Calculated properties

Formula	Space group	Theory	Result
Fr4As2O5	Cm	r²SCAN+rVV10	distance to the convex hull 50 meV per atom; volumetric mass density 6.54 g cm⁻³; DFT+SOC formation energy -1.675 eV atom⁻¹
orthorhombic NaY(BH₄)₄	C222₁, no. 20	r²SCAN	distance to the convex hull 14 meV per atom; cohesive energy per atom 3.39 eV atom⁻¹; volumetric mass density 1.20 g cm⁻³